Computed values

## Ge<sub>5</sub>SiN<sub>8</sub> in I-4
DFT (PBE) results
lowest optical phonon at the zone centre (negative if imaginary): 153.5 cm⁻¹
mean electronic relative permittivity: 5.668
long-wavelength refractive index (mean over directions): 2.381
birefringence (extraordinary less ordinary index): -0.005

## bismuthinite (Bi2S3) in Pnma
a fit to the RPA's screening (on r2SCAN's bands) results
inverse range of the screening: 1.22 Å⁻¹